Ti in Fm-3m by GFN1-xTB (tight binding) => unit cell volume (4 atoms) 73.33 Å³, volume per atom 18.33 Å³
Ta5Au3 in P4/mmm by PBEsol => unit-cell volume 137.3 Å³, number of formula units Z 1, volume per atom 17.17 Å³
Ru3Ga in I4/mmm, #139 by r2SCAN => cell volume V 109.3 Å³, number of atoms in the cell 8, volume per atom 13.66 Å³
cubic perovskite cesium tin chloride by r2SCAN => volume of the conventional unit cell (5 atoms) 173.0 Å³
Sc2CuAgSe4 in Cm, #8 by MS-B86bl => unit cell volume (Z = 2) 361.2 Å³
HgTe in P3221 by r2SCAN => conventional cell volume (Z = 3) 196.6 Å³
Cs2TiS3 in Cmcm, #63 by r²SCAN+rVV10 => volume of the conventional unit cell 892.8 Å³, number of formula units Z 4
PtCuAsS2 in Cmc21 by r2SCAN => volume of the unit cell (Z = 4) 350.0 Å³
strontium in Im-3m, #229 by SevenNet-l3i5 (machine-learned potential) => volume of the unit cell (2 atoms) 103.2 Å³
AuCuSn2 in R-3, #148 by PET-MAD-S 1.6 (machine-learned potential) => cell volume (hexagonal axes, 36 atoms) 751.6 Å³
Sc2Hf2Os3Pt in P4/mmm, #123 by r2SCAN => volume of the conventional unit cell (8 atoms) 136.0 Å³, volume per atom 17.00 Å³
Hf2TaNbC4 in Imma by r2SCAN => cell volume V 376.6 Å³, number of atoms in the cell 32, volume per atom 11.77 Å³
RhNiGe in F-43m by optB86b-vdW => unit-cell volume 175.2 Å³, number of formula units Z 4, volume per atom 14.60 Å³
HfO2 in P-62m by r2SCAN => volume of the conventional unit cell 88.02 Å³, number of formula units Z 3
Ba3Fe2Ta6O21 in C2/c, #15 by r²SCAN+U => cell volume 1729 Å³, number of atoms in the cell 128
Ir4CuAuZn6 in C2/m, #12 by PBEsol (remark: doubtful: it relaxed to a cell whose proportions differ from the given one's by over 8%) => conventional cell volume (24 atoms) 324.4 Å³, volume per atom 13.52 Å³